First-principles data

When olivine-type NaHoGeO4 is calculated with r²SCAN, the highest phonon frequency is 859 cm-1, the highest longitudinal phonon frequency at gamma is 859 cm-1, the mean phonon frequency is 346 cm-1, the Debye temperature of the mean phonon frequency is 664 K, the widest phonon gap is 101 cm-1 and the zero point energy is 64.4 meV/atom. When β-Ge3N4 (P63/m) is calculated with r²SCAN, the highest phonon frequency is 930 cm-1, the highest longitudinal phonon frequency at gamma is 930 cm-1, the mean phonon frequency is 476 cm-1, the Debye temperature of the mean phonon frequency is 913 K, the widest phonon gap is 276 cm-1 and the zero point energy is 88.5 meV/atom. When Cs2MnO4 (Pnma, orthorhombic) is calculated with r2SCAN+U, the highest phonon frequency is 937 cm-1, the highest longitudinal phonon frequency at gamma is 937 cm-1, the mean phonon frequency is 294 cm-1, the Debye temperature of the mean phonon frequency is 565 K, the widest phonon gap is 441 cm-1 and the zero point energy is 54.7 meV/atom. When FeIn2TeO8 (Cmmm, orthorhombic) is calculated with r2SCAN+U (remark: may be too low, without LO-TO splitting), the highest phonon frequency is 789 cm-1. We ran r²SCAN on LiH3As2O7 (C2/m, monoclinic) and found that its highest phonon frequency is 3580 cm-1, its highest longitudinal phonon frequency at gamma is 3580 cm-1, its mean phonon frequency is 717 cm-1, its Debye temperature of the mean phonon frequency is 1375 K, its widest phonon gap is 1440 cm-1 and its zero point energy is 133.3 meV/atom. We ran r2SCAN+U on pyrochlore Tm2Mn2O7 and found that its highest phonon frequency is 759 cm-1, its mean phonon frequency is 382 cm-1, its Debye temperature of the mean phonon frequency is 732 K, its widest phonon gap is 34 cm-1, its zero point energy is 71.0 meV/atom and its isochoric specific heat at 298 K is 0.363 J/(g K). We ran r²SCAN on LiZnBO3 (P-1, triclinic) (remark: has imaginary modes) and found that its highest phonon frequency is 1398 cm-1 and its highest longitudinal phonon frequency at gamma is 1397 cm-1. We ran r²SCAN on FePd5 (P-62m, hexagonal) and found that its highest phonon frequency is 230 cm-1, its mean phonon frequency is 145 cm-1, its Debye temperature of the mean phonon frequency is 278 K, its widest phonon gap is 0 cm-1, its zero point energy is 26.9 meV/atom and its isochoric specific heat at 298 K is 0.244 J/(g K). We ran r²SCAN on MnP-type MoAs (Pnma, orthorhombic) and found that its highest phonon frequency is 285 cm-1, its mean phonon frequency is 192 cm-1, its Debye temperature of the mean phonon frequency is 369 K, its widest phonon gap is 0 cm-1, its zero point energy is 35.8 meV/atom and its isochoric specific heat at 298 K is 0.270 J/(g K). We ran r²SCAN on Zr(AsO4)F (C2/m, monoclinic) and found that its highest phonon frequency is 1046 cm-1, its highest longitudinal phonon frequency at gamma is 1046 cm-1, its mean phonon frequency is 394 cm-1, its Debye temperature of the mean phonon frequency is 756 K, its widest phonon gap is 158 cm-1 and its zero point energy is 73.3 meV/atom. We ran r²SCAN on CaMg3O4 (Cmmm) and found that its highest phonon frequency is 682 cm-1, its highest longitudinal phonon frequency at gamma is 682 cm-1, its mean phonon frequency is 358 cm-1, its Debye temperature of the mean phonon frequency is 688 K, its widest phonon gap is 0 cm-1 and its zero point energy is 66.7 meV/atom. We ran r²SCAN on BaBiMgF7 (P21/c, monoclinic) and found that its highest phonon frequency is 544 cm-1, its highest longitudinal phonon frequency at gamma is 544 cm-1, its mean phonon frequency is 234 cm-1, its Debye temperature of the mean phonon frequency is 448 K, its widest phonon gap is 0 cm-1 and its zero point energy is 43.5 meV/atom. When TiRuP (P-62m, hexagonal) is calculated with r²SCAN, the highest phonon frequency is 430 cm-1, the mean phonon frequency is 234 cm-1, the Debye temperature of the mean phonon frequency is 449 K, the widest phonon gap is 26 cm-1, the zero point energy is 43.6 meV/atom and the isochoric specific heat at 298 K is 0.369 J/(g K). When Mn3FeO8 (P63mc, hexagonal) is calculated with r2SCAN+U, the highest phonon frequency is 714 cm-1, the highest longitudinal phonon frequency at gamma is 714 cm-1, the mean phonon frequency is 426 cm-1, the Debye temperature of the mean phonon frequency is 817 K, the widest phonon gap is 0 cm-1 and the zero point energy is 79.2 meV/atom. We ran r²SCAN on CaBiO3 (R3, rhombohedral) and found that its highest phonon frequency is 604 cm-1, its highest longitudinal phonon frequency at gamma is 604 cm-1, its mean phonon frequency is 291 cm-1, its Debye temperature of the mean phonon frequency is 559 K, its widest phonon gap is 26 cm-1 and its zero point energy is 54.2 meV/atom. We ran r2SCAN+U on Ba2YWO6 (C2/m, monoclinic) and found that its highest phonon frequency is 818 cm-1, its mean phonon frequency is 278 cm-1, its Debye temperature of the mean phonon frequency is 534 K, its widest phonon gap is 93 cm-1, its zero point energy is 51.7 meV/atom and its isochoric specific heat at 298 K is 0.324 J/(g K).